| compound | space group | functional | remark | net moment [μB/formula unit] |
|---|---|---|---|---|
| Y2Co3Ga9 | Cmcm, #63 | r2SCAN | - | 0.00 |
| Fe3IrN | Pm-3m | HSE06 | - | 9.83 |
| Magnéli phase V5O9 | - | PBEsol | - | 6.99 |
| MgAu | Pnma, #62 | r2SCAN | - | 0.00 |
| GdZrIr4 | F-43m, #216 | r2SCAN | - | 7.10 |
| Li2IrAs | F-43m, #216 | PBE | - | 0.00 |
| CrPd2Ag | P4/mmm, #123 | r2SCAN | other calculations of this phase find no net moment | 3.79 |
| SrZn5 | Pnma, #62 | r2SCAN | - | 0.00 |